Calculated properties

We ran r²SCAN on Mo2N (P63/mmc) and found that its density is 9.48 g/cm³, its energy above competing phases is 19 meV/atom, its cohesive energy is 5.69 eV/atom and its states at Fermi level is 0.80 per eV per atom. Measurements on Mo2N (fcc, Fm-3m) find a density of 9.46 g/cm³.
When Sr<sub>3</sub>Bi<sub>2</sub>Te<sub>3</sub> (Pmn2<sub>1</sub>) is calculated with r2SCAN+rVV10, the density is 6.00 g/cm³, the energy above competing phases is 48 meV/atom, the cohesive energy is 3.79 eV/atom and the states at Fermi level is 0.00 per eV per atom.
When RbPb (I41/acd) (no spin) is calculated with r2SCAN+rVV10, the density is 5.71 g/cm³ and the cohesive energy is 2.32 eV/atom.
When Pd<sub>2</sub>CuGa<sub>6</sub> (P-3m1) is calculated with r²SCAN, the density is 7.64 g/cm³, the energy above competing phases is 9 meV/atom, the cohesive energy is 3.57 eV/atom and the states at Fermi level is 0.31 per eV per atom.
We ran r²SCAN on Sn3Si (F-43m) and found that its density is 5.11 g/cm³, its energy above competing phases is 123 meV/atom, its cohesive energy is 3.46 eV/atom and its states at Fermi level is 0.03 per eV per atom.
When B20 NiSi ((001)-plane biaxial strain: -1.2%) is calculated with PBEsol, the density is 6.499 g/cm³, the mean distance to the nearest neighbour is 2.338 Å, the shortest distance from Ni to its first shell of neighbours is 2.338 Å, the longest distance from Ni to its first shell of neighbours is 2.436 Å and the strain normal to the (001) plane is 1.817 %. In the lab, unstrained NiSi (orthorhombic, Pnma) shows a density of 5.92 g/cm³ (theoretical density).
We ran PBE on NaTlI<sub>4</sub> (F222) and found that its density is 2.09 g/cm³, its energy above competing phases is 63 meV/atom and its cohesive energy is 1.98 eV/atom.
When MgFe2F6 (C2/m) is calculated with r2SCAN+U, the density is 3.91 g/cm³ and the energy above competing phases is 8 meV/atom.
We ran r²SCAN on MoMn4B5 (P-1) and found that its density is 6.86 g/cm³, its cohesive energy is 5.38 eV/atom and its states at Fermi level is 0.33 per eV per atom.
We ran r²SCAN on SmLuP2 (R-3m) and found that its density is 7.07 g/cm³, its energy above competing phases is 11 meV/atom and its states at Fermi level is 0.09 per eV per atom.
When Cs2NiF6 (Fm-3m) is calculated with r²SCAN, the density is 4.165 g/cm³, the mean distance to the nearest neighbour is 2.095 Å, the lattice constant a is 8.876 Å and the mean distance from the Ni site to its 6 nearest neighbours is 1.789 Å. In the lab, Cs2NiF6 (Fm-3m) shows a = 8.92 Å (cubic).
When Cu<sub>4</sub>HfTe<sub>4</sub> (P-43m) is calculated with r2SCAN+rVV10, the density is 7.15 g/cm³ and the cohesive energy is 4.00 eV/atom.